Calculated properties

[r2SCAN+SOC] skutterudite IrP3 [Im-3], holes (remark: The undoped crystal's own electrons and holes change the coefficient by 10 μV/K or more up to 10¹⁸ per cm³ at 600 K and up to 10¹⁹ at 900 K, and the second set's often at heavier doping and lower temperature too. Those values hang on the gap, and on giving electrons and holes the same relaxation time. r2SCAN usually makes a gap too narrow. HSE06 gives these bands a gap of 0.78 eV): highest power factor over relaxation time (300 K) = 1.6 ×10¹⁰ W/(m K² s), highest power factor over relaxation time (600 K) = 4.3 ×10¹⁰ W/(m K² s), highest power factor over relaxation time (900 K) = 7.5 ×10¹⁰ W/(m K² s)
[r2SCAN+SOC] Zn2P2Se6 [No. 148], hole transport: highest power factor over relaxation time (300 K) = 16 ×10¹⁰ W/(m K² s), highest power factor over relaxation time (600 K) = 28 ×10¹⁰ W/(m K² s), highest power factor over relaxation time (900 K) = 36 ×10¹⁰ W/(m K² s)
[r2SCAN+SOC] Sc2P3N7 [No. 113], mobile electrons: highest power factor over relaxation time (300 K) = 4.4 ×10¹⁰ W/(m K² s), highest power factor over relaxation time (600 K) = 9.8 ×10¹⁰ W/(m K² s), highest power factor over relaxation time (900 K) = 13 ×10¹⁰ W/(m K² s)
[r2SCAN+SOC] BaInAlF6 [P3m1], holes: highest power factor over relaxation time (300 K) = 23 ×10¹⁰ W/(m K² s), highest power factor over relaxation time (600 K) = 44 ×10¹⁰ W/(m K² s), highest power factor over relaxation time (900 K) = 53 ×10¹⁰ W/(m K² s)
[r2SCAN+SOC] Ba2AlTaO6 [Fm-3m], electrons: highest power factor over relaxation time (300 K) = 15 ×10¹⁰ W/(m K² s), highest power factor over relaxation time (600 K) = 42 ×10¹⁰ W/(m K² s), highest power factor over relaxation time (900 K) = 62 ×10¹⁰ W/(m K² s)
[r2SCAN+SOC] PtBaO2 [No. 63], mobile electrons (remark: The undoped crystal's own electrons and holes change the coefficient by 10 μV/K or more up to 10¹⁸ per cm³ at 900 K, and the second set's often at heavier doping and lower temperature too. Those values hang on the gap, and on giving electrons and holes the same relaxation time. r2SCAN usually makes a gap too narrow. HSE06 gives these bands a gap of 1.85 eV): highest power factor over relaxation time (300 K) = 9.0 ×10¹⁰ W/(m K² s), highest power factor over relaxation time (600 K) = 22 ×10¹⁰ W/(m K² s), highest power factor over relaxation time (900 K) = 36 ×10¹⁰ W/(m K² s)
[HSE06+SOC] Ag2PO3F [C2/c], electrons: highest power factor over relaxation time (300 K) = 2.9 ×10¹⁰ W/(m K² s), highest power factor over relaxation time (600 K) = 7.7 ×10¹⁰ W/(m K² s), highest power factor over relaxation time (900 K) = 13 ×10¹⁰ W/(m K² s)
[HSE06+SOC] ordered Mg0.5Cd0.5S [No. 160], hole transport: highest power factor over relaxation time (300 K) = 13 ×10¹⁰ W/(m K² s), highest power factor over relaxation time (600 K) = 31 ×10¹⁰ W/(m K² s), highest power factor over relaxation time (900 K) = 52 ×10¹⁰ W/(m K² s)
[r2SCAN+SOC] InPd5As [No. 123], mobile electrons (remark: The undoped crystal's own electrons and holes change the coefficient by 10 μV/K or more up to 10²¹ per cm³ at 300 K, up to 10²¹ at 600 K and up to 10²¹ at 900 K, and the second set's often at heavier doping and lower temperature too. Those values hang on the overlap, and on giving electrons and holes the same relaxation time. r2SCAN can close a real gap): highest power factor over relaxation time (300 K) = 0.12 ×10¹⁰ W/(m K² s), highest power factor over relaxation time (600 K) = 0.93 ×10¹⁰ W/(m K² s), highest power factor over relaxation time (900 K) = 2.8 ×10¹⁰ W/(m K² s)
[HSE06+SOC] PtSe2 [No. 166], mobile electrons: highest power factor over relaxation time (300 K) = 29 ×10¹⁰ W/(m K² s), highest power factor over relaxation time (600 K) = 81 ×10¹⁰ W/(m K² s), highest power factor over relaxation time (900 K) = 140 ×10¹⁰ W/(m K² s)
[HSE06+SOC] CaGeP2O8 [No. 15], hole transport: highest power factor over relaxation time (300 K) = 8.3 ×10¹⁰ W/(m K² s), highest power factor over relaxation time (600 K) = 21 ×10¹⁰ W/(m K² s), highest power factor over relaxation time (900 K) = 28 ×10¹⁰ W/(m K² s)
[HSE06+SOC] Sc3LaS6 [No. 11], mobile electrons: highest power factor over relaxation time (300 K) = 3.8 ×10¹⁰ W/(m K² s), highest power factor over relaxation time (600 K) = 9.4 ×10¹⁰ W/(m K² s), highest power factor over relaxation time (900 K) = 14 ×10¹⁰ W/(m K² s)